PtAgCuAl (space group Pmmm, no. 47), sheared by +2.25% between the [010] and [100] axes
functional: EAM (force field)
remark: doubtful: it relaxed to a cell whose proportions differ from the given one's by over 8%
E_strain: 1.638 meV atom⁻¹
shearing stress (τ): 1.590 GPa